| Formula | Symmetry | Method | Remark | Net magnetic moment [μB/formula unit] |
|---|---|---|---|---|
| Co3Si | Cmcm | r2SCAN+rVV10 | - | 3.41 |
| tetragonal URuSn5 intermetallic | P4/mmm, tetragonal | PBEsol+SOC | another spin order may be lower | 1.83 |